According to r2SCAN+U, La3MoO6 (R-3) has an energy offset ΔE to the next same-spin valence band of 0.03 eV. At the r2SCAN+U level, Bi2ZnFeO6 (R3) shows an energy offset ΔE to the next same-spin valence band of 0.03 eV. At the r2SCAN level, MgMnSe2 (R-3m) shows an energy offset ΔE to the next same-spin valence band of 0.00 eV. According to r2SCAN, LaGdZn2Sb2O2 (P4mm) has an energy offset ΔE to the next same-spin valence band of 0.00 eV. According to r2SCAN+U, Li4CrRhO6 (P1) has an energy offset ΔE to the next same-spin valence band of 0.15 eV. At the r2SCAN+U level, Ba4UTi3O12 (I4/mmm) shows an energy offset ΔE to the next same-spin valence band of 1.66 eV. According to r2SCAN+rVV10, CsNpBr6 (R-3m) has an energy offset ΔE to the next same-spin valence band of 0.23 eV. At the r2SCAN level, CuCrZrS4 (P2/m) shows an energy offset ΔE to the next same-spin valence band of 0.12 eV.